zinc aluminate spinel by PBEsol -> lowest optical phonon at the zone centre (negative if imaginary) 187.5 cm⁻¹
Ba$_{3}$TiO$_{5}$ (space group No. 215) by MS2 -> volume 19.7 Å³/atom
YZrPt (space group No. 62) by r2SCAN -> interband ε2 (0.5 eV) 54, interband ε2 (0.75 eV) 30, interband ε2 (1 eV) 24, interband ε2 (1.25 eV) 22, interband ε2 (1.5 eV) 20, interband ε2 (2 eV) 18
titanium monofluoride (TiF) (space group No. 156) by r²SCAN+U+rVV10 -> interband ε2 (3 eV) 11, interband ε2 (5 eV) 3.8
Cs4HgGa12Sb6P4 (space group I-42m) by HSE06 -> theoretical least direct gap 1.48 eV
Sc$_{2}$NiPd (space group No. 123) by r2SCAN -> electrons per atom (filled shells, Sc 3d) 1.8, band centre from the Fermi level (filled shells, Sc 3d) -2.30 eV, electrons per atom (filled shells, Ni 3d) 8.9, band centre from the Fermi level (filled shells, Ni 3d) -1.94 eV, electrons per atom (filled shells, Pd 4d) 9.3, band centre from the Fermi level (filled shells, Pd 4d) -3.95 eV
Li2Fe3(P2O7)2 (space group P21/c) by HSE06 -> theoretical band gap 4.00 eV
Y$_{2}$ZnIn (space group No. 123) by r2SCAN -> permittivity at 633 nm (ε1) -0.07, permittivity at 633 nm (ε2) 24
CuCoIrS$_{4}$ (space group No. 74) by r2SCAN -> electrons per atom (filled shells, Cu 3d) 9.6, band centre from the Fermi level (filled shells, Cu 3d) -2.52 eV, electrons per atom (filled shells, Co 3d) 7.6, band centre from the Fermi level (filled shells, Co 3d) -1.85 eV, electrons per atom (filled shells, Ir 5d) 7.5, band centre from the Fermi level (filled shells, Ir 5d) -3.08 eV
SrCa(O$_{2}$)$_{2}$ (111) (space group No. 5) by r2SCAN -> surface energy 0.68 J/m2
manganese distannide (MnSn$_{2}$) (space group No. 140) by r2SCAN -> percent change of axes for 1 percent of volume (a) 0.32, percent change of axes for 1 percent of volume (c) 0.36
CuSiPSe (space group No. 160) by r²SCAN+rVV10 -> shear modulus 38 GPa, Young's modulus 101 GPa
Nb$_{6}$RhIr (space group No. 200) by r2SCAN -> volume 17.1 Å³/atom
AgBiIn4S8 (space group R3m) by r²SCAN with spin–orbit coupling (remark: The undoped crystal's own electrons and holes change the coefficient by 10 μV/K or more up to 10¹⁸ per cm³ at 300 K, up to 10¹⁹ at 600 K and up to 10²⁰ at 900 K, and the second set's often at heavier doping and lower temperature too. Those values, of which some even have their sign reversed, hang on the gap, and on giving electrons and holes the same relaxation time. r2SCAN usually makes a gap too narrow. HSE06 gives these bands a gap of 0.66 eV) -> undoped conductivity over relaxation time (a, 300 K) 0.0064 ×10¹⁸ per Ω m s, undoped conductivity over relaxation time (a, 600 K) 0.36 ×10¹⁸ per Ω m s, undoped conductivity over relaxation time (a, 900 K) 1.5 ×10¹⁸ per Ω m s, undoped conductivity over relaxation time (c, 300 K) 0.0079 ×10¹⁸ per Ω m s, undoped conductivity over relaxation time (c, 600 K) 0.44 ×10¹⁸ per Ω m s, undoped conductivity over relaxation time (c, 900 K) 1.9 ×10¹⁸ per Ω m s
Y$_{2}$ZrC$_{3}$ (space group No. 12) by BEEF-vdW -> density of states within about 0.4 eV of the Fermi level 0.648 states/eV per atom
NaRuO(AsO$_{4}$) (space group No. 15) by r2SCAN -> hole mass (normal to the bc plane) 4.3 m_e, hole mass (along b) 8.6 m_e, hole mass (along c) 13 m_e
monoclinic copper germanium sulfide by HSE06 with spin–orbit coupling -> undoped Seebeck coefficient with scattering by density of states (600 K) -972 μV/K, undoped Seebeck coefficient with scattering by density of states (900 K) -639 μV/K
SrLa$_{4}$Te$_{5}$ (space group No. 12) by r²SCAN+rVV10 -> theoretical band gap with spin-orbit coupling 0.00 eV
V$_{2}$O$_{5}$ (001) [P2$_{1}$/m] covered by TbMg (110) [Pm$\bar{3}$m] by r²SCAN+rVV10 -> shortest distance across 1.93 Å, interface dipole -3.26 eV
K$_{4}$NpS$_{5}$ (space group No. 87) by HSE06 -> theoretical band gap 1.51 eV
Mn5In3O12 (space group P1) by r²SCAN+U -> states at the Fermi level per eV per atom of its element (Mn 3d) 0.27, states at the Fermi level per eV per atom of its element (In 5s) 0.005, states at the Fermi level per eV per atom of its element (In 5p) 0.006, states at the Fermi level per eV per atom of its element (O 2p) 0.093
HfZr3Pt2N2 (space group P3m1) by MACE-MPA-0 (machine-learned potential) -> formation energy -1.25 eV/atom
Zn$_{2}$GaAl (space group No. 12), under an applied pressure of 16 GPa by HSE06 -> theoretical band gap 0.00 eV
C$_{3}$H$_{3}$IN$_{2}$O$_{3}$ (space group No. 11) by r²SCAN+D3(BJ) -> volume 12.9 Å³/atom
MgCd$_{3}$SeS$_{3}$ (space group No. 160) by LDA -> mean electronic relative permittivity 6.048, long-wavelength refractive index (mean over directions) 2.459
Co$_{2}$AgAl (11$\bar{2}$0) (space group No. 156), 8.1 Å thick layer by r2SCAN -> net magnetic moment 0.93 μB/atom
TmAl3(BO3)4 (space group R32) by r2SCAN -> highest polar longitudinal frequency 1467 cm-1
CuIn3 (space group P21/m) by r2SCAN -> plasma frequency 7.67 eV, rms Fermi velocity 10.9 ×10⁵ m/s, resistivity times mean free path 9.91 ×10⁻¹⁶ Ω m², lowest plasma frequency 6.73 eV, highest plasma frequency 8.45 eV, resistivity times mean free path along best axis 8.42 ×10⁻¹⁶ Ω m²
Sc2CH2 (space group P-3m1) by r2SCAN -> lowest optical phonon at the zone centre (negative if imaginary) 215.1 cm⁻¹
PtAu3 (space group Pmm2) by r2SCAN -> electron-phonon coupling constant λ 0.190, electrons' mean free path at 300 K 22.20 nm
Zr$_{4}$CuO$_{2}$ (space group No. 63) by r²SCAN+rVV10 -> density 7.27 g/cm³, energy above competing phases 50 meV/atom, cohesive energy 6.56 eV/atom, states at Fermi level 0.44 per eV per atom
MgAu2F8 (space group C2/m), -4.5% biaxial strain in the (001) plane by r²SCAN+D3(BJ) -> lowest optical phonon at the zone centre (negative if imaginary) -49.74 cm⁻¹